DFT results

Within r2SCAN meta-GGA, melt-quenched amorphous (HfO₂)₀.₅₃₃(Y₂O₃)₀.₁₈₃(ZrO₂)₀.₂₈₄ (remark: a learned potential made the glass) is found to have a static dielectric constant of 19.3.

Within r2SCAN meta-GGA, melt-quenched amorphous (Ta₂O₅)₀.₅₉₁(La₂O₃)₀.₁₅₅(HfO₂)₀.₁₈₂(Bi₂O₃)₀.₀₇₃ (remark: a learned potential made the glass) is found to have a static dielectric constant of 20.406.